First-principles data

HoTiGe in P4/nmm by r²SCAN -> elastic modulus c11 151 GPa, elastic modulus c12 85.5 GPa, elastic modulus c13 48.3 GPa, elastic modulus c33 186 GPa, elastic modulus c44 61.0 GPa, elastic modulus c66 99.3 GPa